Simulation summary

DFT-r2SCAN gives orthorhombic Y$_{2}$Mg$_{3}$In (space group Fmmm) a resistivity times mean free path along worst axis of 29.1 ×10⁻¹⁶ Ω m² and a spin polarisation of current of -11 %.
r²SCAN and r²SCAN+rVV10 gives tetragonal InSnO$_{2}$F (space group P4mm) (remark: signs depend on the cell's orientation) a Pockels coefficient (r33) of 5.36 pm/V, a Pockels coefficient (r51) of -3.04 pm/V and a Pockels coefficient (r13) of 0.78 pm/V.